Calculated properties

NaBa2PuO6 (P21/c, monoclinic) by r2SCAN meta-GGA -> unit cell volume 314.2 Å³, number of atoms in the cell 20